Simulation summary

Calculations on SrZn2PbTeSe3 (Pm) with HSE06 yield a unit cell volume (Z = 1) of 233.1 Å³.
With r2SCAN, we obtain for MgMnTe2 (I-42d) a unit cell volume of 522.1 Å³ and a number of formula units Z of 4.
With r2SCAN, we obtain for orthorhombic ZrHf3O8 (Pmm2) a unit cell volume of 133.7 Å³ and a number of atoms in the cell of 12.
With SevenNet-0 (machine-learned potential), we obtain for In3GaO6 (R3) a unit cell volume (hexagonal axes) of 372.4 Å³ and a number of atoms in the cell of 30.
Calculations on orthorhombic CoW3Mo2Ta6 (Immm) with r²SCAN+rVV10 yield a unit cell volume of 388.9 Å³, a number of formula units Z of 2 and a volume per atom of 16.20 Å³.
With r²SCAN+rVV10, we obtain for orthorhombic SnNi (Pnma) a unit cell volume of 131.6 Å³, a number of formula units Z of 4 and a volume per atom of 16.45 Å³.
With r2SCAN, we obtain for C40 TaSi2 (P6422) a unit cell volume (9 atoms) of 129.7 Å³ and a volume per atom of 14.41 Å³.
With AM05, we obtain for HfSiC2 (R3m) a unit cell volume (hexagonal axes) of 155.3 Å³, a number of atoms in the cell of 12 and a volume per atom of 12.94 Å³.
Calculations on Ga2TeSe (R3m) with r²SCAN+D3(BJ) yield a unit cell volume (hexagonal axes) of 329.2 Å³, a number of formula units Z of 3 and a volume per atom of 27.43 Å³.
With r²SCAN+rVV10, we obtain for orthorhombic SnCu2Cs2S4 (Fddd) a unit cell volume (Z = 8) of 2180 Å³ and a volume per atom of 30.28 Å³.
Calculations on tetragonal Ga2NAs (P-4m2) with SevenNet-0 (machine-learned potential) yield a unit cell volume of 69.64 Å³, a number of formula units Z of 1 and a volume per atom of 17.41 Å³.
With r2SCAN, we obtain for KGaH4 (P42/nmc) a unit cell volume of 186.6 Å³, a number of formula units Z of 2 and a volume per atom of 15.55 Å³.
Calculations on trigonal Os2Re6Zr3Pa (P3m1) with r2SCAN yield a unit cell volume (Z = 1) of 210.7 Å³.
With PBEsol, we obtain for hexagonal ZrSi2C3 (P63mc) a unit cell volume (12 atoms) of 145.8 Å³.
Calculations on orthorhombic WTa7 (Cmmm) with r2SCAN yield a unit cell volume of 283.8 Å³ and a number of atoms in the cell of 16.
With PET-OMat-S (machine-learned potential), we obtain for orthorhombic Pt2Mo (Immm) a unit cell volume (Z = 2) of 92.16 Å³ and a volume per atom of 15.36 Å³.
Calculations on tetragonal Ti7HfCr8F48 (I4/mmm) with r²SCAN+U yield a unit cell volume of 2013 Å³ and a number of atoms in the cell of 128.
Calculations on MgIn (Amm2) with r2SCAN yield a unit cell volume of 94.46 Å³ and a number of atoms in the cell of 4.
Calculations on tetragonal SeO2 (P41212) with PBEsol yield a unit cell volume of 168.5 Å³, a number of atoms in the cell of 12 and a volume per atom of 14.04 Å³.
Calculations on monoclinic PtFe2VSb8 (P2/m) with PBE yield a unit cell volume of 265.0 Å³ and a number of atoms in the cell of 12.
Calculations on V2Ta Laves phase (Fd-3m) with HISS yield a unit cell volume (24 atoms) of 350.8 Å³.
Calculations on rhombohedral AuLaO2 (R-3m) with r2SCAN yield a unit cell volume (hexagonal axes, 12 atoms) of 232.3 Å³ and a volume per atom of 19.36 Å³.
Calculations on trigonal Sn2Si3Ge3C2 (P3m1) with PBE yield a unit cell volume (10 atoms) of 196.7 Å³.
Calculations on orthorhombic Ni2VO5B (P21212) with r²SCAN+U yield a unit cell volume (36 atoms) of 340.6 Å³.